{"compound": "MnP-type nickel monosilicide(111) slab", "space_group": "Pnma, #62", "system": "spin-restricted", "method": "DFT-PBEsol", "surface energy σ [J/m2]": 1.9}
{"compound": "CaOs3PtSb12(02-21) slab", "space_group": "R-3, #148", "method": "DFT-r2SCAN", "remark": "may be polar", "surface energy σ [J/m2]": 1.0}
{"compound": "AlB2-type tantalum diboride(10-10) slab", "space_group": "P6/mmm, #191", "system": "terminated by a half layer of Ta over B", "method": "DFT-r2SCAN", "surface energy σ [J/m2]": 2.5}
{"compound": "BBaBiS4(401) slab", "space_group": "C2/m, #12", "method": "DFT-r2SCAN", "surface energy σ [J/m2]": 0.2}
{"compound": "F6GeTi(010) slab", "space_group": "Cc, #9", "method": "DFT-r2SCAN", "surface energy σ [J/m2]": 0.1}
{"compound": "AuSb4Sn5(100) slab", "space_group": "I4/mmm, #139", "system": "slab thickness = 8.5 Å", "method": "PET-OMAD-S (machine-learned potential)", "surface energy σ [J/m2]": 0.4}
{"compound": "ordered BaTe0.5Se0.5(10-11) slab", "space_group": "R-3m, #166", "system": "terminated by a half layer of Se over Ba", "method": "r2SCAN+rVV10", "surface energy σ [J/m2]": 0.7}
{"compound": "CuGaZr(10-12) slab", "space_group": "P6_3/mmc, #194", "method": "DFT-r2SCAN", "surface energy σ [J/m2]": 1.6}
{"compound": "NpAs", "space_group": "Fm-3m", "system": "(001) surface, 8.6 Å film", "method": "PBEsol+SOC", "surface energy σ [J/m2]": 1.1}
{"compound": "Al8Mn4Nd(111) slab", "space_group": "I4/mmm, #139", "method": "DFT-r2SCAN", "surface energy σ [J/m2]": 1.5}
{"compound": "AuBi2Sb", "space_group": "R-3m", "system": "(11-20) surface, 10.7 Å film", "method": "rMS-RPBEl", "remark": "doubtful: it includes the strain energy of another functional's geometry", "surface energy σ [J/m2]": 0.4}
{"compound": "chalcopyrite In0.5Ga0.5P(103) slab", "method": "r2SCAN+rVV10", "surface energy σ [J/m2]": 1.1}
{"compound": "CuGaHf(0001) slab", "space_group": "P6_3/mmc, #194", "system": "terminated by a half layer of Hf over CuGa", "method": "DFT-r2SCAN", "surface energy σ [J/m2]": 2.0}
{"compound": "hcp elemental barium(0001) slab", "system": "slab thickness = 10.7 Å", "method": "MS-PBEl", "surface energy σ [J/m2]": 0.3}
{"compound": "AuBi4Pd(001) slab", "space_group": "P2_1/c, #14", "system": "slab thickness = 10.2 Å", "method": "DFT-HSE06", "remark": "doubtful: it includes the strain energy of another functional's geometry", "surface energy σ [J/m2]": 0.3}
{"compound": "orthoferrite TmFeO3(100) slab", "system": "terminated by 2 O over Tm", "method": "r2SCAN+U", "surface energy σ [J/m2]": 1.5}
{"compound": "Sc2SiSe", "space_group": "Cmcm", "system": "(010) surface", "method": "DFT-r2SCAN", "surface energy σ [J/m2]": 0.3}
{"compound": "Ir2CuZn", "space_group": "P4mm", "system": "(110) surface, 7.7 Å film", "method": "DFT-PBEsol", "surface energy σ [J/m2]": 2.4}
{"compound": "LiPdIn2", "space_group": "Fm-3m", "system": "(110) surface", "method": "r2SCAN+rVV10", "surface energy σ [J/m2]": 0.9}
{"compound": "AlHf6N4(0001) slab", "space_group": "P6_3/mmc, #194", "method": "DFT-r2SCAN", "surface energy σ [J/m2]": 2.3}
{"compound": "platinic oxide (PtO2)", "space_group": "Pa-3, #205", "system": "(001) surface, slab thickness = 9.8 Å", "method": "DFT-r2SCAN", "surface energy σ [J/m2]": 1.8}
{"compound": "B2LaN3(10-1) slab", "space_group": "P2_1, #4", "method": "DFT-r2SCAN", "surface energy σ [J/m2]": 1.0}
{"compound": "La2NiRh2(110) slab", "space_group": "Cmce, #64", "system": "terminated by a half layer of Ni over LaRh", "method": "DFT-r2SCAN", "surface energy σ [J/m2]": 1.1}
{"compound": "CoPdZr4(101) slab", "space_group": "P4/mcc, #124", "system": "slab thickness = 6.2 Å", "method": "HSE12", "remark": "doubtful: it includes the strain energy of another functional's geometry", "surface energy σ [J/m2]": 1.8}
{"compound": "ScHf5Si4", "space_group": "Amm2", "system": "(012) surface", "method": "DFT-r2SCAN", "surface energy σ [J/m2]": 2.2}
{"compound": "In3Sn", "space_group": "I4/mmm", "system": "(100) surface, 9.4 Å film", "method": "DFT-r2SCAN", "surface energy σ [J/m2]": 0.4}
{"compound": "AuGa2Ti(001) slab", "space_group": "P4/mmm, #123", "system": "terminated by a half layer of Ga over TiAu", "method": "DFT-r2SCAN", "surface energy σ [J/m2]": 1.6}
{"compound": "InO3Si(0001) slab", "space_group": "P-31m, #162", "system": "terminated by In over 3 O", "method": "DFT-r2SCAN", "surface energy σ [J/m2]": 1.3}
{"compound": "Cd2MgTe3(130) slab", "space_group": "Imm2, #44", "method": "DFT-r2SCAN", "surface energy σ [J/m2]": 0.4}
{"compound": "Cu2MnI4", "space_group": "I-42m", "system": "(211) surface", "method": "DFT-r2SCAN", "surface energy σ [J/m2]": 0.2}
{"compound": "Al2Co3Cu(11-20) slab", "space_group": "P3m1, #156", "system": "slab thickness = 5.2 Å", "method": "PET-OMat-S (machine-learned potential)", "surface energy σ [J/m2]": 1.7}
{"compound": "Zr6PdIn", "space_group": "I4/mmm", "system": "(100) surface, 6.6 Å film", "method": "HSE12s", "remark": "doubtful: it includes the strain energy of another functional's geometry", "surface energy σ [J/m2]": 1.7}